Computed values

| formula | symmetry | system | theory | remark | surface energy [J/m2] |
|---|---|---|---|---|---|
| Y3Ge2Si2 | C2/m, #12 | (001) facet, 20.0 Å slab | LDA | doubtful: it includes the strain energy of another functional's geometry | 1.30 |
| Sc5Zr4N10 | C2/m, #12 | (20-1) facet | r²SCAN | - | 1.35 |